Simulation summary

Compound  Symmetry  System  Method  Remark  Result
monoclinic RbBiCr4O14  P2_1/c  nitrogen on the oxygen site, Wyckoff 4e, x = 0.31, y = 0.1, z = 0.8, equilibrated with the competing phases the compound would decompose into  r2SCAN with HSE06 band edges  further charges may be stable  formation energy with Fermi level at valence band top (charge +3) 0.45 eV; formation energy with Fermi level at valence band top (charge +2) 2.21 eV; formation energy with Fermi level at valence band top (charge +1) 3.14 eV; formation energy with Fermi level at valence band top (charge 0) 5.28 eV; formation energy with Fermi level at valence band top (charge -1) 6.93 eV
rhombohedral SrAgGa2  R-3m  -  r2SCAN  -  colour CIELAB (L*) 73; colour CIELAB (a*) 3; colour CIELAB (b*) 7; colour CIELAB (C*) 7
Mn3C  Cmcm  -  r2SCAN  -  mean Bader charge (Mn) 0.49 e; mean Bader charge (C) -1.48 e
hexagonal Y3Mg3Pd2Pt  P-62m  -  r2SCAN  -  states at Fermi level with spin-orbit coupling 0.76 per eV per atom
tetragonal Ti5Te4  I4/m  (110)-oriented surface  r2SCAN+rVV10  -  work function 3.82 eV
monoclinic BiSb3S6  P2_1/m  neutral vacancy on the antimony sublattice, 2e site (0.97, 0.25, 0.69), under Sb-rich conditions  r2SCAN+rVV10  -  unrelaxed formation energy 3.63 eV
La2NiPd3Al2  P3m1  -  r2SCAN  -  colour CIELAB (L*) 76; colour CIELAB (a*) -2; colour CIELAB (b*) 8; colour CIELAB (C*) 8
rhombohedral RbTmO2  R-3m  interstitial hydrogen atom, at the defect's most favorable μ limit  r2SCAN with HSE06 band edges  -  formation energy with Fermi level at valence band top (charge +1) -1.39 eV; formation energy with Fermi level at valence band top (charge -1) 5.85 eV
tetragonal Y2NiZn7  P-4m2  -  r2SCAN  -  absorption of a small sphere in water (400 to 700 nm) 29 μm²/μm³; absorption of a small sphere in water (700 to 1350 nm) 3.6 μm²/μm³
K3AlP2  P-1  Ni on Al's site, site 2i at 0.35 0.22 0.57  r2SCAN+rVV10 with HSE06 band edges  further charges may be stable  unpaired electrons (charge -1) 2
Ti4CuSnC2  P-6m2  -  r2SCAN  -  interband ε2 (3 eV) 16; interband ε2 (5 eV) 11
rhombohedral Cu4Sn2S5  R-3m  -  r2SCAN  -  states at the Fermi level per eV per atom of its element (Cu 3d) 0.52; states at the Fermi level per eV per atom of its element (Sn 5s) 0.16; states at the Fermi level per eV per atom of its element (Sn 5p) 0.060; states at the Fermi level per eV per atom of its element (S 3p) 0.53